Simulation summary

Compound; Symmetry; Case; Method; Result
ordered PdGe0.5Si0.5; P21/m, #11; -; DFT-r2SCAN; "Pd 4d projected DOS at the Fermi level (states/eV per Pd atom) 0.16; Ge 4s projected DOS at the Fermi level (states/eV per Ge atom) 0.070; Ge 4p projected DOS at the Fermi level (states/eV per Ge atom) 0.25; Si 3p projected DOS at the Fermi level (states/eV per Si atom) 0.24"
TiBi4; P4/mcc; -; r²SCAN+rVV10; E_form -0.05 eV per atom
potassium lead chloride; P21/c, #14; -; r²SCAN+rVV10; "K rms displacement from equilibrium along a, ⟨u_a²⟩^(1/2), at 298 K 0.154 Å; K rms displacement from equilibrium along b, ⟨u_b²⟩^(1/2), at 298 K 0.163 Å; r.m.s. amplitude of thermal vibration of K along the c-axis at T = 298 K 0.183 Å; Pb rms displacement from equilibrium along a, ⟨u_a²⟩^(1/2), at 298 K 0.133 Å; Pb rms displacement from equilibrium along b, ⟨u_b²⟩^(1/2), at 298 K 0.137 Å; r.m.s. amplitude of thermal vibration of Pb along the c-axis at T = 298 K 0.137 Å"
Ti6MnSb2; P-62m, #189; -; DFT-r2SCAN; "electron occupation of the 5p subshell per antimony atom 3.8; occupied Sb 5p band centre relative to EF -3.86 eV"
Nb3Rh2In3; P-62m; -; DFT-r2SCAN; "bare intraband plasma frequency ħω_p 3.09 eV; unscreened plasma energy (minimum over polarisation directions) 2.73 eV; lowest-energy plasmon 14.23 eV; plasmonic figure of merit −ε′/ε″ at 633 nm 0.07; solar absorptance of an opaque sample 40 %; VLT (10 nm film) 21 %"
MnWO3F2; Cmcm, #63; -; r²SCAN+U; "distance to the convex hull 0.0 meV per atom; density 5.80 g/cc"
Ti4Sn2CN; P-3m1, #164; -; DFT-r2SCAN; "Bader partial charge averaged over Ti sites 1.47 e; Bader partial charge averaged over Sn sites -0.90 e; Bader partial charge averaged over C sites -2.10 e; Bader partial charge averaged over N sites -1.96 e"
Sr2ZrMoO6(100); P21/c, #14; on: cation; DFT-r2SCAN; E_ads(CO) on a metal or metalloid ion -1.39 eV
Ta10AgAu; C2/m, #12; -; r²SCAN-L; density of states within about 0.4 eV of the Fermi energy 0.985 states/eV per atom
Ag2CdSiTeS3; Cm, #8; -; a fit to the RPA's screening (on r²SCAN's bands); reciprocal screening length 1.25 Å⁻¹
GdOF; P4/nmm; -; DFT-r2SCAN; "electron occupation of the 5d subshell per gadolinium atom 1.1; band center ε_5d − E_VBM of occupied Gd states -2.65 eV; electron occupation of the 4f subshell per gadolinium atom 7.1; band center ε_4f − E_VBM of occupied Gd states -2.11 eV; electron occupation of the 2p subshell per oxygen atom 4.8; band center ε_2p − E_VBM of occupied O states -1.44 eV"
ordered In0.6Ga0.4; P4/mbm, #127; -; DFT-r2SCAN; "electron occupation of the 5s subshell per indium atom 1.3; occupied In 5s band centre relative to EF -4.44 eV; electron occupation of the 5p subshell per indium atom 1.6; occupied In 5p band centre relative to EF -3.81 eV; electron occupation of the 4s subshell per gallium atom 1.2; occupied Ga 4s band centre relative to EF -5.71 eV"